Calculated properties

When LiCa₂Rh₂ (Immm) is calculated with r2SCAN, the volume is 20.5 Å³/atom. We ran r2SCAN on Ti₂Pd₃Zn (P4mm) and found that its electrons per atom (filled shells, Ti 3d) is 2.8, its band centre from the Fermi level (filled shells, Ti 3d) is -2.23 eV, its electrons per atom (filled shells, Pd 4d) is 9.3, its band centre from the Fermi level (filled shells, Pd 4d) is -3.65 eV, its electrons per atom (filled shells, Zn 3d) is 9.9 and its band centre from the Fermi level (filled shells, Zn 3d) is -7.55 eV. We ran r2SCAN+rVV10 with HSE06 band edges on the La_Hg defect in HgCdTeSe (R3m) (in the growth that favours it most) and found that its formation energy with Fermi level in mid gap is 1.31 eV. When delafossite-type CuNbN₂ is calculated with r2SCAN + spin-orbit coupling (remark: The undoped crystal's own electrons and holes change the coefficient by 10 μV/K or more up to 10¹⁸ per cm³ at 600 K and up to 10¹⁹ at 900 K, and the second set's often at heavier doping and lower temperature too. Those values hang on the gap, and on giving electrons and holes the same relaxation time. r2SCAN usually makes a gap too narrow. HSE06 gives these bands a gap of 1.12 eV), the undoped carriers of each sign (300 K) is 3e+15 per cm³, the undoped carriers of each sign (600 K) is 6.3e+17 per cm³ and the undoped carriers of each sign (900 K) is 6.5e+18 per cm³.